Calculated properties

According to r2SCAN+rVV10, monoclinic CuCoAuSe3 in P2_1/m has a conventional cell volume (24 atoms) of 449.5 Å³.
At the r2SCAN meta-GGA level, orthorhombic GdMgAlO4 in Pnma shows a conventional cell volume (Z = 4) of 290.1 Å³.
At the rev-vdW-DF2 level, hexagonal ReSTe in P-6m2 shows a unit cell volume (6 atoms) of 126.5 Å³.
At the GGA-PBE level, C15 LaOs2 in Fd-3m shows a conventional cell volume (24 atoms) of 466.1 Å³.
According to GGA-PBEsol, monoclinic ordered In0.5Ga0.5ScO3 in Cm has a volume of the unit cell (20 atoms) of 238.5 Å³ and a volume per atom of 11.93 Å³.
At the r2SCAN meta-GGA level, K3Pt7B2 in R-3m shows a volume of the conventional unit cell (hexagonal axes) of 622.1 Å³ and a number of formula units Z of 3.
According to PET-OMat-S (machine-learned potential), Ca4Ni in Pm-3m has a cell volume (Z = 1) of 171.7 Å³.
At the r2SCAN+D3 level, cubic Ni2ZrSn in Fm-3m shows a volume of the conventional unit cell (16 atoms) of 242.1 Å³.
According to r2SCAN meta-GGA, orthorhombic Hf2ReIr in Amm2 has a unit cell volume of 143.5 Å³ and a number of formula units Z of 2.
At the MACE-MPA-0 (machine-learned potential) level, cubic Cs2KCoH6 in Fm-3m shows a volume of the conventional unit cell of 653.5 Å³, a number of atoms in the cell of 40 and a volume per atom of 16.34 Å³.
According to GFN1-xTB (tight binding), monoclinic Ge3Sn2Si3 in Cm has a unit cell volume of 402.0 Å³ and a number of formula units Z of 2.
At the r2SCAN meta-GGA level, orthorhombic AlZr3Si2Se3 in Pmmn shows a unit cell volume of 340.9 Å³, a number of atoms in the cell of 18 and a volume per atom of 18.94 Å³.